YSeH (P63/mmc)
functional: WC
volume of the conventional unit cell: 97.51 Å³
number of atoms in the cell: 6